Computed values

Within r²SCAN+U, CsFeGaF6 (cesium iron gallium fluoride) (Imma) is found to have an E above hull of 0.0 meV per atom and a ρ of 4.41 g/cm³.
In2P2S6 (Pc) was studied in r²SCAN+rVV10, where its hole effective mass at 11° from the c* axis equals 0.54 mₑ, its effective hole mass parallel to b equals 2.2 mₑ and its hole effective mass m_h* at 11° from [100] equals 3.2 mₑ.